Computed values

Within PET-OMat-S (machine-learned potential), TiGeO4 in P-4m2, tetragonal is found to have a volume of the unit cell of 62.09 Å³ and a number of formula units Z of 1.
zirconium titanate in C2/m, monoclinic was studied in DFT (PBE), where its volume of the unit cell (24 atoms) equals 314.7 Å³ and its volume per atom equals 13.11 Å³.
Within DFT (PBE), barium rhodate in Pnma, orthorhombic is found to have a volume of the unit cell (Z = 4) of 299.6 Å³ and a volume per atom of 14.98 Å³.
Within DFT (PBEsol), Co3Mn in P6_3/mmc, hexagonal (remark: doubtful) is found to have a volume of the unit cell of 81.54 Å³ and a number of formula units Z of 2.
Within DFT-LDA, InAgMg in F-43m, cubic is found to have a volume of the unit cell of 257.6 Å³ and a number of atoms in the cell of 12.
Within HSEsol, Ta2PtCu3 in R-3m is found to have a volume of the unit cell (hexagonal axes, 18 atoms) of 250.2 Å³.
Within DFT (r2SCAN), Nb2V2Ge3 in R-3m, rhombohedral (remark: doubtful: the run may have ended in a false, metastable or unconverged electronic or spin state) is found to have a volume of the unit cell (hexagonal axes) of 347.4 Å³ and a number of formula units Z of 3.
Within r2SCAN+rVV10, Hf3CS3 in P2_1/m, monoclinic is found to have a volume of the unit cell of 244.2 Å³, a number of formula units Z of 2 and a volume per atom of 17.44 Å³.
Within r2SCAN+U, PuCs3Cl7 in Cm, monoclinic is found to have a volume of the unit cell of 834.7 Å³ and a number of formula units Z of 2.
Within MACE-MPA-0 (machine-learned potential), InGa3O6 in R32 is found to have a volume of the unit cell (hexagonal axes) of 645.1 Å³ and a number of atoms in the cell of 60.
In2S3 in R-3m was studied in rev-vdW-DF2, where its volume of the unit cell (hexagonal axes, 15 atoms) equals 337.4 Å³.
Within DFT (PBEsol), ZnCaBaSe3 in Cm, monoclinic is found to have a volume of the unit cell (48 atoms) of 1313 Å³.
Within DFT (r2SCAN), Ni4Sc3Si4 in Immm, orthorhombic is found to have a volume of the unit cell (Z = 2) of 318.6 Å³ and a volume per atom of 14.48 Å³.
hcp Kr in P63/mmc was studied in MACE-MPA-0+D3(BJ) (machine-learned potential), where its volume of the unit cell equals 100.7 Å³ and its number of atoms in the cell equals 2.
silver metagermanate in P2_12_12_1, orthorhombic was studied in hybrid DFT (HSE06), where its volume of the unit cell equals 352.8 Å³, its number of atoms in the cell equals 24 and its volume per atom equals 14.70 Å³.
CsCl-type RuTi was studied in PET-OMat-S (machine-learned potential), where its volume of the unit cell equals 29.24 Å³ and its number of atoms in the cell equals 2.